DFT results

Task: estimate the DFT (PBEsol) result for a tetragonal NiNdSiN(001) slab (P4/nmm) (NSP calculation).
Answer: specific surface energy 1.23 J m⁻²

Task: estimate the DFT (PBEsol) result for Ti5Pd (P4/mmm).
Answer: lowest zone-center optical phonon frequency (negative if imaginary) 89.96 1/cm

Task: estimate the r2SCAN meta-GGA result for tetragonal Rh<sub>2</sub>Mn<sub>2</sub>Ti<sub>2</sub>GeSi (P-4m2).
Answer: C<sub>11</sub> 396 GPa, C<sub>12</sub> 152 GPa, C<sub>13</sub> 145 GPa, C<sub>33</sub> 402 GPa, C<sub>44</sub> 122 GPa and C<sub>66</sub> 130 GPa

Task: estimate the r2SCAN+U result for monoclinic lithium bismuth nickel oxide (Li<sub>4</sub>BiNiO<sub>6</sub>) (C2).
Answer: mass density 5.71 g/cc

Task: estimate the BLYP result for trigonal HfSiC<sub>2</sub> (P3m1) (remark: doubtful: it includes the strain energy of another functional's geometry).
Answer: ΔE<sub>f</sub> -0.22 eV atom⁻¹

Task: estimate the r2SCAN meta-GGA result for CaTaNbO6 (Cm).
Answer: mass density 5.495 g/cc, mean nearest-neighbour distance 1.917 Å, a 9.984 Å, b-axis lattice constant 3.817 Å, unit-cell parameter c 7.233 Å and ∠(a, c) of the conventional cell 116.0 °

Q: What does r2SCAN+rVV10 give for triclinic C<sub>8</sub>H<sub>7</sub>NO<sub>4</sub>S (P-1)?
A: The energy separation ΔE to the next valence band is 0.22 eV.

Task: estimate the DFT (PBEsol) result for a neutral In vacancy in Ti6InBi (Pm-3) (32-atom cell).
Answer: N(E) within ~0.4 eV of E<sub>F</sub> 1.552 states/eV per atom

Task: estimate the r2SCAN meta-GGA result for VNi4Al5 (P4/mmm).
Answer: occupation n_3d per V atom 4.0, centre of gravity of the occupied V 3d states with respect to the Fermi energy -1.71 eV, occupation n_3d per Ni atom 9.0, centre of gravity of the occupied Ni 3d states with respect to the Fermi energy -2.44 eV, occupation n_3p per Al atom 2.4 and centre of gravity of the occupied Al 3p states with respect to the Fermi energy -4.39 eV

Task: estimate the DFT (PBEsol) result for tetragonal Ca<sub>3</sub>Ag<sub>2</sub>Al intermetallic (P4/mmm).
Answer: N(E) within ~0.2 eV of E<sub>F</sub> 0.659 states/eV per atom

Task: estimate the r2SCAN meta-GGA result for tetragonal Sr<sub>2</sub>Rh<sub>4</sub>InGa<sub>3</sub> intermetallic (P-4m2).
Answer: bare Drude plasma energy 3.43 eV, lowest principal unscreened plasma frequency 2.44 eV, lowest plasmon energy 12.45 eV, −ε<sub>1</sub>/ε<sub>2</sub> at 633 nm 0.41, opaque-surface solar absorptance α<sub>sol</sub> 37 % and visible light transmittance of a 10 nm film 29 %

Q: What does r2SCAN+rVV10 give for TlSnBr5 (C2/c)?
A: The occupation n_4p per Br atom is 5.3 and the centroid of the occupied Br 4p PDOS (E<sub>VBM</sub> = 0) is -1.66 eV.

Q: What does HSE06 hybrid DFT give for CsMnZrF7 (Cmcm)?
A: The computed direct band gap is 6.08 eV.

Q: What does r2SCAN+U+rVV10 give for VF4 (P21/c)?
A: The phonon free energy at 50 K is 61 meV per atom, the phonon free energy at 100 K is 59 meV per atom, the phonon free energy at 200 K is 47 meV per atom, the phonon free energy at 298 K is 28 meV per atom, the phonon free energy at 600 K is -69 meV per atom and the phonon free energy at 1000 K is -253 meV per atom.

Task: estimate the r2SCAN meta-GGA result for monoclinic Mn<sub>2</sub>Fe intermetallic (Cm).
Answer: plasma energy ħω_p 2.53 eV, rms Fermi velocity ⟨v_F²⟩^(1/2) 2.45 ×10⁵ m/s, ρλ 20.4 ×10⁻¹⁶ Ω m², smallest intraband plasma frequency 1.44 eV, largest intraband plasma frequency 3.62 eV and ρ<sub>0λ</sub> along the best axis 10.4 ×10⁻¹⁶ Ω m²

Task: estimate the r2SCAN+rVV10 result for triclinic CoRh<sub>3</sub>Bi<sub>8</sub> intermetallic (P1).
Answer: incompressibility 96 GPa